Calculated properties

Zn4InP5 in #6 by r2SCAN+rVV10 → volume of the conventional unit cell 395.6 Å³, number of atoms in the cell 20, volume per atom 19.78 Å³
BeCdHgSe3 in #156 by r2SCAN → volume of the conventional unit cell 150.0 Å³, number of formula units Z 1
antifluorite beryllium carbide by PBE+D3 → volume of the conventional unit cell 78.12 Å³, number of formula units Z 4, volume per atom 6.510 Å³
Ba2SrPt3Sb3 in #155 by PET-OMat-S (machine-learned potential) → volume of the conventional unit cell (hexagonal axes) 796.2 Å³, number of formula units Z 3
LaYO3 in P3m1 by r2SCAN → volume of the conventional unit cell 75.05 Å³, number of atoms in the cell 5
PZT 50/50 in #25 by MACE-MPA-0 (machine-learned potential) (remark: doubtful: it relaxed to a cell whose proportions differ from the given one's by over 8%) → volume of the conventional unit cell 147.3 Å³, number of atoms in the cell 10
Cs4Cl3Br in Pmmm by MACE-MPA-0 (machine-learned potential) → volume of the conventional unit cell 306.6 Å³, number of formula units Z 1
ErIr2Pt in P4/mmm by PBEsol → volume of the conventional unit cell (4 atoms) 63.80 Å³
RbAlTe2 in #15 by SevenNet-l3i5 (machine-learned potential) → volume of the conventional unit cell (16 atoms) 656.0 Å³
Sr7MgSi4 in #215 by PBEsol → volume of the conventional unit cell 406.6 Å³, number of atoms in the cell 12
AgCu2AlO4 in #121 by r2SCAN+rVV10 → volume of the conventional unit cell 177.1 Å³, number of atoms in the cell 16
Na2SnCl4F2 in #12 by SevenNet-0 (machine-learned potential) → volume of the conventional unit cell 410.8 Å³, number of atoms in the cell 18, volume per atom 22.82 Å³
Pr4Y3Ni3 in #186 by r2SCAN → volume of the conventional unit cell (20 atoms) 525.2 Å³
In2PAs in #160 by PET-OMAD-S (machine-learned potential) → volume of the conventional unit cell (hexagonal axes, 24 atoms) 643.0 Å³, volume per atom 26.79 Å³
NiAs-type magnesium selenide by r2SCAN → volume of the conventional unit cell 81.82 Å³, number of formula units Z 2
TaRu3 in #194 by LDA → volume of the conventional unit cell (Z = 2) 112.8 Å³, volume per atom 14.10 Å³
Li17IrTa18O36 in P-3m1 by r2SCAN → volume of the conventional unit cell 697.0 Å³, number of atoms in the cell 72, volume per atom 9.680 Å³
La3Sc2Ga3O12 in Ia-3d by PBEsol → volume of the conventional unit cell 2096 Å³, number of formula units Z 8
LaCuSe2 in R-3m by PET-MAD-S 1.6 (machine-learned potential) → volume of the conventional unit cell (hexagonal axes) 404.2 Å³, number of formula units Z 3
ScSbTe3 in P2/m by MACE-MPA-0+D3(BJ) (machine-learned potential) → volume of the conventional unit cell (Z = 2) 305.0 Å³, volume per atom 30.50 Å³
Mg2Hg in Pnma by r2SCAN → volume of the conventional unit cell 250.8 Å³, number of formula units Z 4
IrGaGe in #99 by PBEsol → volume of the conventional unit cell 48.21 Å³, number of formula units Z 1
LiSbS2 in #15 by r2SCAN+rVV10 → volume of the conventional unit cell 335.8 Å³, number of atoms in the cell 16, volume per atom 20.99 Å³
B3AsSb2 in #156 by PET-OMAD-S+D3(BJ) (machine-learned potential) → volume of the conventional unit cell 191.6 Å³, number of atoms in the cell 12, volume per atom 15.97 Å³